Calculated properties

Q: What does r2SCAN+rVV10 give for Cd2Hg2Te5Zn (space group I-4m2)?
A: The stiffness matrix element C11 is 68.6 GPa, the stiffness matrix element C12 is 25.6 GPa, the stiffness matrix element C13 is 38.8 GPa, the stiffness matrix element C33 is 57.5 GPa, the stiffness matrix element C44 is 21.0 GPa and the stiffness matrix element C66 is 8.9 GPa.

Q: What does AM05 give for AsLaPt2Sb (space group P4/nmm)?
A: The average DOS within approximately ±0.2 eV of the Fermi level is 0.306 states/eV per atom.

Task: estimate the r²SCAN result for La3Cu4Ga2 (space group C2/m).
Answer: ħω_p (intraband, unscreened) 3.33 eV, minimum unscreened plasma energy over polarizations 2.64 eV, lowest-energy plasmon 12.50 eV, plasmonic figure of merit −ε′/ε″ at 633 nm 0.47, absorptance averaged over the solar spectrum in the opaque limit 38 % and visible transmittance T_vis at a film thickness of 10 nm 33 %

Task: estimate the r²SCAN result for Fr3OsO4 (space group I4/mmm).
Answer: net magnetization 0.1 μB/atom

Q: What does r2SCAN+U give for BaCo3O6 (space group C2/m)?
A: The number of 5p electrons per barium atom in filled states is 5.9, the band center ε_5p − E_VBM of occupied Ba states is -11.23 eV, the number of 3d electrons per cobalt atom in filled states is 7.1, the band center ε_3d − E_VBM of occupied Co states is -2.42 eV, the number of 2p electrons per oxygen atom in filled states is 5.0 and the band center ε_2p − E_VBM of occupied O states is -3.13 eV.

Task: estimate the r2SCAN+SOC result for FrKTe5 (space group Cm).
Answer: Eg (r2SCAN+SOC) 0.52 eV

Task: estimate the r²SCAN result for Ti6CS2 (space group C2/m).
Answer: ρλ product along the least favorable axis 26.7 ×10⁻¹⁶ Ω m²

Q: What does r2SCAN+D3(BJ)-ATM give for N substituting for C in V3SiC (space group Cmcm) (1 in 6)?
A: The substitutional energy is -1.3 eV.

Task: estimate the r²SCAN result for Ca3PN (space group Pnma) (at 300 K).
Answer: phonon frequency at 50% of cumulative κ_lat (grain size 100 nm) 103 1/cm and phonon frequency at 90% of cumulative κ_lat (grain size 100 nm) 370 1/cm

Q: What does r²SCAN give for B18OsRe5ScTi14 (space group Amm2)?
A: The ΔEf is -0.9 eV/atom.

Task: estimate the r2SCAN+rVV10 with HSE06 band edges result for V_{Hf} in CdI2-type hafnium disulfide.
Answer: transition level (2+/0) above Ev 0.43 eV, transition level (2+/0) below Ec 1.43 eV, transition level (0/2-) above Ev 0.93 eV, transition level (0/2-) below Ec 0.93 eV, transition level (2-/4-) above Ev 1.21 eV and transition level (2-/4-) below Ec 0.65 eV

Task: estimate the HISS result for CSi2Sn (space group Fmm2) (under biaxial strain of +3% in the (010) plane).
Answer: mean atomic volume 19 Å³ per atom

Q: What does r²SCAN give for B3Os2 (space group P6_3/mmc)?
A: The reflectivity at 450 nm is 43 %, the reflectivity at 550 nm is 37 %, the reflectivity at 633 nm is 36 % and the reflectivity at 650 nm is 37 %.

Q: What does r2SCAN+rVV10 give for SeSiTe (space group C2/m)?
A: The real part of the dielectric function at 633 nm is 2.2 and the imaginary relative permittivity (2nk) at 633 nm is 3.0.

Q: What does r2SCAN+rVV10 give for samarium ditelluride (SmTe2) (space group P4/nmm)?
A: The CIE L* is 59, the redness (a*) is 6, the color parameter b* is -13 and the C* (CIELAB color) is 14.

Task: estimate the r²SCAN result for LaO6TaTi (space group C2).
Answer: stiffness matrix element C11 178 GPa, stiffness matrix element C12 67.6 GPa, stiffness matrix element C13 101 GPa, stiffness matrix element C22 227 GPa, stiffness matrix element C23 129 GPa and stiffness matrix element C33 237 GPa

Q: What does HSE06+SOC give for hole carriers in MgO4PtZn (space group Imma)?
A: The 900 K Seebeck coefficient when doped to 1e+18 carriers per cubic centimeter is 722 uV/K, the 900 K Seebeck coefficient when doped to 1e+19 carriers per cubic centimeter is 524 uV/K, the 900 K Seebeck coefficient when doped to 1e+20 carriers per cubic centimeter is 328 uV/K and the 900 K Seebeck coefficient when doped to 1e+21 carriers per cubic centimeter is 146 uV/K.

Task: estimate the r2SCAN and r2SCAN+rVV10 result for AsFS5 (space group P1) (remark: signs depend on the cell's orientation).
Answer: electro-optical coefficient r31 -3.12 pm/V, electro-optical coefficient r53 -3.06 pm/V, electro-optical coefficient r51 -2.09 pm/V, electro-optical coefficient r33 -2.08 pm/V, electro-optical coefficient r32 1.97 pm/V and electro-optical coefficient r13 -1.20 pm/V

Q: What does r²SCAN give for CuAg3 (space group C2/m)?
A: The ωp is 8.32 eV, the root-mean-square Fermi velocity is 12.5 ×10⁵ m/s, the resistivity–mean free path product (ρλ) is 9.18 ×10⁻¹⁶ Ω m², the minimum unscreened plasma frequency is 8.11 eV, the plasma frequency along the direction where it is highest is 8.52 eV and the figure of merit ρλ along the optimal transport axis is 8.80 ×10⁻¹⁶ Ω m².

Task: estimate the r2SCAN+SOC result for hole carriers in osmium ditelluride (OsTe2) (space group Pnnm) (remark: The undoped crystal's own electrons and holes change the coefficient by 10 μV/K or more up to 10¹⁹ per cm³ at 900 K, and the second set's often at heavier doping and lower temperature too. Those values hang on the gap, and on giving electrons and holes the same relaxation time. r2SCAN usually makes a gap too narrow. HSE06 gives these bands a gap of 1.07 eV).
Answer: peak thermoelectric power factor per relaxation time at 300 K for a thermopower magnitude of 100 μV/K or more 6.0 ×10¹⁰ W/(m K² s)

Task: estimate the r2SCAN+rVV10 result for Be4Mg3Te8Zn (space group P1).
Answer: mean atomic volume 27 Å³ per atom

Q: What does r²SCAN give for the B2Fe2MnPt(116) surface (space group I4_1md)?
A: The E_surf is 2.1 J/m^2.

Q: What does TASK give for the HgI4SnTl2(010) surface (space group C2/m) (11.6 Å thick layer)?
A: The surface EA is 2.8 eV.

Task: estimate the PBEsol result for the CuS2Y(001) surface (space group P2_12_12_1) (18.5 Å thick layer).
Answer: surface EA 4.5 eV

Q: What does r2SCAN+U give for LaV(PO4)2 (space group C2/m)?
A: The absolute value of the nuclear quadrupole coupling constant of vanadium is 10.6 MHz, the max. NQR freq. (V) is 2.22 MHz, the EFG tensor eigenvalue Vzz for P is -1.83 ×10²¹ V/m² and the η of the EFG at P is 0.33.

Q: What does r2SCAN+SOC give for HfTiCo2Ir2Ga2 (space group P-4m2)?
A: The MAE density is -1.40 MJ/m³ and the anisotropy energy E_ani is -0.50 meV per magnetic atom.

Q: What does r2SCAN+U give for Ba2Fe(BO3)2 (space group P-1)?
A: The largest spin magnetic moment in an atom-centered sphere is 3.45 Bohr magnetons.

Q: What does r2SCAN+rVV10 give for Bi3In3Se8 (space group R-3m)?
A: The width of the energy window where the principal components of Re ε differ in sign is 0.00 eV, the metric chroma (C*) is 3, the L* is 67, the a* is -1, the b* is -3 and the lowest plasma energy Ep over electric-field directions is 2.17 eV.

Q: What does r²SCAN give for ZrSi5C3Ge3 (space group P3m1)?
A: The ΔEf is 0.2 eV/atom.

Q: What does r2SCAN+SOC give for N4Ti2Zr (space group Cmcm) (remark: The undoped crystal's own electrons and holes change the coefficient by 10 μV/K or more up to 10²¹ per cm³ at 300 K, up to 10²¹ at 600 K and up to 10²¹ at 900 K, and the second set's often at heavier doping and lower temperature too. Those values hang on the overlap, and on giving electrons and holes the same relaxation time. r2SCAN can close a real gap. HSE06 gives these bands no gap)?
A: The intrinsic conductivity normalised by the relaxation time τ at 300 K is 33 ×10¹⁸ per Ω m s, the intrinsic conductivity normalised by the relaxation time τ at 600 K is 34 ×10¹⁸ per Ω m s and the intrinsic conductivity normalised by the relaxation time τ at 900 K is 36 ×10¹⁸ per Ω m s.

Task: estimate the r2SCAN+U result for Li3FeV(P2O7)2 (space group P1).
Answer: saturation magnetization 0.26 T

Q: What does r2SCAN+rVV10 give for amorphous Ge15Se85 (remark: a learned potential made the glass; this method failed its lab check; its conductivities tend to be low)?
A: The kAF (T = 300 K) is 0.131 W/mK and the thermal diffusivity (300 K) is 0.102 mm²/s.